First-principles data

r²SCAN+rVV10 gives germylene (Pnma) a magnetic moment of 0.00 μB per formula unit.

r2SCAN predicts that Al2SiO2N2 (R3m) has a magnetic moment of 0.00 μB per formula unit.

r2SCAN predicts that FeCo3Pt2 (P4/mmm) has a magnetic moment of 9.52 μB per formula unit.

HSEsol gives L12 ThRh3 a magnetic moment of 0.00 μB per formula unit.

PBE gives Co2WTeO8 (P2) (remark: another spin order may be lower) a magnetic moment of 6.0 μB per formula unit.

r2SCAN gives Bi3Rh3O11 (P-1) (remark: the magnetic order is undecided) a magnetic moment of 2.02 μB per formula unit.

r2SCAN gives Sr3Cu2IrO9 (P-3m1) a magnetic moment of 0.00 μB per formula unit.

r2SCAN predicts that SrPd2AuSi2 (Cmmm) has a magnetic moment of 0.00 μB per formula unit.